formula  symmetry  theory  remark  result
LaSbO₄  Pbcn, No. 60  PBEsol  -  unit cell volume (24 atoms) 359.5 Å³
rock-salt HfC  -  PBE  -  unit cell volume (Z = 4) 101.1 Å³; volume per atom 12.64 Å³
MoRu₈  I4/mmm, No. 139  SevenNet-0 (machine-learned potential)  -  unit cell volume (18 atoms) 256.0 Å³; volume per atom 14.22 Å³
KSiB3  R-3m  r2SCAN+rVV10  -  unit cell volume (hexagonal axes, Z = 6) 383.7 Å³
TaNb₂N₃  R32, No. 155  LDA  -  unit cell volume (hexagonal axes, Z = 3) 187.0 Å³; volume per atom 10.39 Å³
TiNb₃Ir₄Co₄  Imm2, No. 44  r2SCAN  -  unit cell volume 326.9 Å³; number of formula units Z 2
Cs₂TlFeF₆  Fm3̄m, No. 225  r2SCAN+U  -  unit cell volume 785.2 Å³; number of atoms in the cell 40; volume per atom 19.63 Å³
Pt2Au2Cd  R-3m  r2SCAN  -  unit cell volume (hexagonal axes) 252.1 Å³; number of formula units Z 3; volume per atom 16.81 Å³
Cs₄Ag₂AsP  Amm2, No. 38  r2SCAN+rVV10  -  unit cell volume 554.9 Å³; number of atoms in the cell 16; volume per atom 34.68 Å³
CdSe  P6₃/mmc, No. 194  PBEsol  -  unit cell volume 90.80 Å³; number of atoms in the cell 4
Ca₄YbO(BO₃)₃  Cm, No. 8  r2SCAN  -  unit cell volume 440.3 Å³; number of formula units Z 2
Pr₂IrAg  P2₁/m, No. 11  r2SCAN  -  unit cell volume 203.3 Å³; number of atoms in the cell 8
rock-salt ZrN  -  LDA  -  unit cell volume 92.67 Å³; number of formula units Z 4
NaInSTe  I212121  PET-OMat-S (machine-learned potential)  doubtful: it relaxed to a cell whose proportions differ from the given one's by over 8%  unit cell volume 523.5 Å³; number of formula units Z 4
CdIn₂SiO₆  P6̄m2, No. 187  r2SCAN  -  unit cell volume 126.8 Å³; number of atoms in the cell 10
Hf4CuC2S  P-6m2  MACE-MPA-0 (machine-learned potential)  -  unit cell volume (8 atoms) 122.1 Å³